tetragonal Mg12PtIn3 in P4/mmm
functional: DFT (r2SCAN)
bare Drude plasma energy: 6.54 eV
lowest bare plasma energy over all polarisations: 5.95 eV
position of the lowest plasmon resonance: 11.94 eV
quasi-static Q_LSPR (−ε1/ε2) at 633 nm: 1.9
opaque-surface solar absorptance α_sol: 17 %
daylight transmission at 10 nm thickness: 23 %

orthorhombic Sr2NiPt2 in Immm
functional: DFT (r2SCAN)
bare Drude plasma energy: 3.37 eV
lowest bare plasma energy over all polarisations: 2.43 eV
position of the lowest plasmon resonance: 10.84 eV
opaque-surface solar absorptance α_sol: 49 %
daylight transmission at 10 nm thickness: 35 %
hyperbolic spectral bandwidth Δ(ħω): 0.00 eV

MgMn4GaC2 in P-6m2
functional: DFT (r2SCAN)
bare Drude plasma energy: 2.26 eV
lowest bare plasma energy over all polarisations: 2.20 eV
position of the lowest plasmon resonance: 13.33 eV
opaque-surface solar absorptance α_sol: 45 %
daylight transmission at 10 nm thickness: 23 %
hyperbolic spectral bandwidth Δ(ħω): 0.00 eV

orthorhombic SrPd2P4 in Fddd
functional: DFT (r2SCAN)
bare Drude plasma energy: 3.24 eV
lowest bare plasma energy over all polarisations: 2.81 eV
position of the lowest plasmon resonance: 16.58 eV
opaque-surface solar absorptance α_sol: 56 %
daylight transmission at 10 nm thickness: 35 %
hyperbolic spectral bandwidth Δ(ħω): 0.00 eV